Calculated properties

PET-OMat-S (machine-learned potential) predicts that RuRh in I41/amd has a unit cell volume of 111.2 Å³ and a number of formula units Z of 4.
r2SCAN+rVV10 gives B3 MgTe a unit cell volume of 267.3 Å³ and a number of formula units Z of 4.
PET-OMAD-S (machine-learned potential) predicts that GaAlN2 in Pm has a unit cell volume of 174.8 Å³ and a number of formula units Z of 4.
PET-OMAD-S+D3(BJ) (machine-learned potential) predicts that ZrTeS4 in P2/m has a cell volume (Z = 1) of 129.3 Å³.
r2SCAN+rVV10 gives zinc-blende BeSe in F-43m a conventional cell volume of 136.4 Å³ and a number of formula units Z of 4.
GAM gives MgLaNi2Ge2 in P-3m1 a cell volume V (Z = 1) of 108.8 Å³.
r2SCAN+U predicts that CaFeSi2O6 in C2/c has a unit-cell volume (Z = 4) of 452.4 Å³ and a volume per atom of 11.31 Å³.
GGA-PBEsol predicts that zinc-blende InAs in F-43m has a unit cell volume (8 atoms) of 225.9 Å³.
GGA-PBE gives NiSn in P63/mmc a unit-cell volume of 70.28 Å³ and a number of formula units Z of 2.
HSE06 hybrid DFT predicts that Cs4Ta3NbO12 in Im-3m has a unit cell volume of 550.7 Å³ and a number of formula units Z of 2.
r2SCAN meta-GGA gives HfZrCSe in P63mc a cell volume V (Z = 2) of 129.4 Å³.
r2SCAN meta-GGA predicts that RbZnSn3 in Cmcm has a volume of the conventional unit cell (Z = 4) of 581.2 Å³.